Calculated properties

Compound & Symmetry & Theory & Result \\
\hline
orthorhombic ordered Ta$_{0.5}$Nb$_{1.5}$Ni & Amm2 & DFT (PBEsol) & volume of the unit cell (12 atoms) 181.0 Å³ \\
tetragonal Ti$_2$SrCa$_2$O$_7$ & I4/mmm & MACE-MPA-0 (machine-learned potential) & cell volume V (24 atoms) 301.6 Å³ \\